Calculated properties

Al20 Ce1 Cr2 (111) [Fd-3m, #227] (3 Al termination above 3 Al and 6 Al) was studied in r²SCAN, where its electron work function equals 4.39 eV.
Within r²SCAN, N4 Nb1 Zr3 [R-3m, #166] is found to have an electronic density of states near the Fermi level (within about 0.4 eV) of 0.363 states/eV per atom.